Compound & Symmetry & System & Theory & Result \\
\hline
cubic Sc2O3 & Ia-3 & Si on Sc's site next to interstitial H & r2SCAN & transition level ε(2+/0) measured from the VBM 2.93 eV; transition level ε(0/2−) measured from the VBM 4.65 eV \\
BaRhAsO$_6$ & P312, trigonal & - & r2SCAN & average spin moment m$_s$ per Rh site including the moments it induces 2 Bohr magnetons \\
In(101) [I4/mmm]/TaO$_2$(100) [P4$_2$/mnm] stack & - & - & r2SCAN+rVV10 & ideal work of separation 0.393 J/m2; shortest nearest-neighbour distance across the interface 2.39 angstrom; contact potential difference -0.391 eV \\
Mn$_4$Co$_8$ZnIn$_3$ & Pm$\bar{3}$m, cubic & ε$_{biax}$ = -1% in the (110) plane & HSE06 & theoretical band gap 0.00 eV \\